First-principles data

InSbGeTe4 [R3m, No. 160]
functional: r²SCAN+rVV10
unit cell volume (hexagonal axes, 21 atoms): 636.9 Å³

LiCuCl2 [R-3m, No. 166]
functional: MACE-MPA-0 (machine-learned potential)
unit-cell volume (hexagonal axes): 207.4 Å³
number of formula units Z: 3
volume per atom: 17.28 Å³

CaDyIr2Al [C2, No. 5]
functional: HSE06
unit cell volume (10 atoms): 201.2 Å³

BaZn2GeGa [I4mm, No. 107]
functional: HSE06
unit cell volume: 220.3 Å³
number of atoms in the cell: 10

Ni2Al2GeSi [Pnma, No. 62]
functional: r2SCAN
conventional cell volume: 339.1 Å³
number of formula units Z: 4

Sr2ScAu3Sn4 [P-4m2, No. 115]
functional: r2SCAN
unit cell volume: 255.9 Å³
number of formula units Z: 1
volume per atom: 25.59 Å³

Heusler Pd2TiSn [Fm-3m, No. 225]
functional: rVV10
unit cell volume: 276.0 Å³
number of formula units Z: 4

Nb2Al3 [P4/m]
functional: PET-MAD-S 1.6 (machine-learned potential)
cell volume: 163.3 Å³
number of formula units Z: 2
volume per atom: 16.33 Å³

Pt3NiSi4 [Pm]
functional: PBE
unit cell volume: 116.8 Å³
number of atoms in the cell: 8

La3Al [Pm-3m, No. 221]
functional: PBEsol
cell volume (Z = 1): 116.8 Å³

Cs6S11 [P1, No. 1]
functional: r²SCAN+rVV10
cell volume: 567.0 Å³
number of formula units Z: 1

Na2SeCl2Br4 [I4/m, No. 87]
functional: PBEsol
unit-cell volume (Z = 2): 486.5 Å³